Computed values

Compound; Symmetry; Functional; Remark; Result
Ce3Ga3Ge2O10S3; P-62c, no. 190; PBEsol; -; total magnetic moment 2.99 μB per formula unit
Cs2MnF6; Fm-3m, no. 225; PBE; -; net moment 3.00 μB/formula unit
Rh3Se4; C2/m, no. 12; r2SCAN; -; magnetic moment 0.00 μB per formula unit
Ag12Te5S2; P6/mmm, no. 191; PBE; -; net moment 0.00 μB/formula unit
Sc2Rh3Ir3B4; P2/m; r2SCAN; -; total magnetic moment 0.00 μB/formula unit
NbNiSi2; P4/nmm; LDA (VWN); -; magnetic moment 0.00 μB/formula unit
LuMoGe; I4/mmm, no. 139; r2SCAN; -; total magnetic moment 0.00 μB per formula unit
IrPt2Ni; Pmmm, no. 47; PBEsol+SOC; -; magnetic moment 0.13 μB/formula unit
CrFe3B2; Fmm2, no. 42; r2SCAN; -; magnetic moment per formula unit 7.27 μB
Rb2NpO5; P4/mmm, no. 123; r2SCAN; -; net moment 0.00 μB/formula unit
Ni3ZnGaGe; P-6m2, no. 187; r2SCAN; -; magnetic moment per formula unit 0.00 μB
InCrO3; Pna2_1, no. 33; LDA; another spin order may be lower; net magnetic moment per formula unit 3.0 μB
Nd8Ti8O19Se9; Pm, no. 6; r2SCAN; 4f moments left out; net magnetic moment 0.00 μB/formula unit
PdF4; Cmce, no. 64; r2SCAN; -; magnetic moment 0.24 μB/formula unit
FeAsO4; P-1, no. 2; r2SCAN+U+rVV10; -; magnetic moment per formula unit 0.00 μB
Ba2CuWO6; I4/mmm; r2SCAN; -; magnetic moment 0.00 μB per formula unit
Sr2Fe2OS2Cl2; I4/mmm, no. 139; r2SCAN+SOC; another spin order may be lower; magnetic moment 8.00 μB/formula unit
Na5V3F12; P-62m, no. 189; r2SCAN+U; -; magnetic moment per formula unit 8.0 μB
HoNi4Sb2; P4_2/mnm, no. 136; r2SCAN; 4f moments left out; net magnetic moment 0.00 μB per formula unit
Fe13Sn3; Pm-3m, no. 221; r2SCAN; -; total spin moment 34.04 μB/formula unit
Mn3FeAl4; P4/mmm, no. 123; TASK; -; total magnetic moment 11.70 μB per formula unit
Cr2NiCAs; Amm2; PBE; -; total magnetic moment 0.00 μB per formula unit
SrGe(PO4)2; C2/m; r2SCAN+rVV10; -; net moment 0.00 μB/formula unit
Zn12W11SeO48; C2, no. 5; r2SCANh; -; total magnetic moment 0.00 μB/formula unit